Simulation summary

r²SCAN+U run on strontium copper oxide Sr3Cu2O5 in Immm (remark: without scattering by spins) finished: lattice thermal conductivity along a at 300 K by the Boltzmann equation in r2SCAN+U = 6.19 W/(m K), lattice thermal conductivity along b at 300 K by the Boltzmann equation in r2SCAN+U = 9.35 W/(m K), lattice thermal conductivity along c at 300 K by the Boltzmann equation in r2SCAN+U = 6.66 W/(m K), lattice thermal conductivity in its best direction at 300 K by the Boltzmann equation in r2SCAN+U = 9.35 W/(m K), mean lattice thermal conductivity with one isotope of each element at 300 K by the Boltzmann equation in r2SCAN+U = 7.43 W/(m K)
r²SCAN+U run on magnesium manganese tungsten oxide Mg2MnWO6 in R3 (remark: without scattering by spins) finished: lattice thermal conductivity along a at 300 K by the Boltzmann equation in r2SCAN+U = 6.09 W/(m K), lattice thermal conductivity along b at 300 K by the Boltzmann equation in r2SCAN+U = 6.09 W/(m K), lattice thermal conductivity along c at 300 K by the Boltzmann equation in r2SCAN+U = 5.90 W/(m K), lattice thermal conductivity in its best direction at 300 K by the Boltzmann equation in r2SCAN+U = 6.09 W/(m K), mean lattice thermal conductivity with one isotope of each element at 300 K by the Boltzmann equation in r2SCAN+U = 6.06 W/(m K)